| crystal | symmetry | functional | result |
|---|---|---|---|
| Rb3Ce(PO4)2 | P-3m1 | r2SCAN+U | first-neighbor distance r(P–O) 1.51 angstrom; first-neighbor distance r(Ce–O) 2.37 angstrom; first-neighbor distance r(Rb–O) 2.69 angstrom |
| BaCa2MoO6 | R-3 | DFT (r2SCAN) | first-neighbor distance r(Mo–O) 1.93 angstrom; first-neighbor distance r(Ca–O) 2.29 angstrom; first-neighbor distance r(Ba–O) 2.70 angstrom |
| BaPtIn2Ge | I4mm | DFT (r2SCAN) | first-neighbor distance r(Pt–Ge) 2.47 angstrom; first-neighbor distance r(Pt–In) 2.73 angstrom; first-neighbor distance r(Ba–Ge) 3.45 angstrom |
| LaIn3S6 | P21/m | DFT (r2SCAN) | first-neighbor distance r(In–S) 2.55 angstrom; first-neighbor distance r(La–S) 2.87 angstrom |
| Ca2IrSi | Amm2 | DFT (r2SCAN) | first-neighbor distance r(Ir–Si) 2.30 angstrom; first-neighbor distance r(Ca–Si) 3.02 angstrom; first-neighbor distance r(Ca–Ir) 3.03 angstrom |
| BaSr2RhIn | P4/mmm | DFT (r2SCAN) | first-neighbor distance r(Rh–In) 2.71 angstrom; first-neighbor distance r(Sr–Rh) 2.87 angstrom; first-neighbor distance r(Ba–Sr) 3.95 angstrom |
| Sc2Ta4Al3C3 | C2/c | DFT (r2SCAN) | first-neighbor distance r(Ta–C) 2.14 angstrom; first-neighbor distance r(Sc–C) 2.32 angstrom; nearest-neighbour Al–Al distance 2.76 angstrom |
| LaRh3PtB | P6/mmm | DFT (r2SCAN) | first-neighbor distance r(Rh–B) 2.15 angstrom; first-neighbor distance r(Rh–Pt) 2.74 angstrom; first-neighbor distance r(La–Rh) 3.09 angstrom; first-neighbor distance r(La–Pt) 3.14 angstrom |
| KTl2TaCl8 | P-1 | r2SCAN+rVV10 | first-neighbor distance r(Ta–Cl) 2.33 angstrom; first-neighbor distance r(Tl–Cl) 2.84 angstrom; first-neighbor distance r(K–Cl) 3.00 angstrom |
| Nb8V2Mo | C2/m | DFT (r2SCAN) | nearest-neighbour Nb–Nb distance 2.75 angstrom; nearest-neighbour V–V distance 2.76 angstrom; first-neighbor distance r(Nb–Mo) 2.77 angstrom |
| Mg2MnTa2O8 | C2/c | r2SCAN+U | first-neighbor distance r(Ta–O) 1.82 angstrom; first-neighbor distance r(Mg–O) 1.98 angstrom; first-neighbor distance r(Mn–O) 2.13 angstrom |
| T′-La2PdO4 | I4/mmm | DFT (r2SCAN) | first-neighbor distance r(Pd–O) 2.03 angstrom; first-neighbor distance r(La–O) 2.39 angstrom |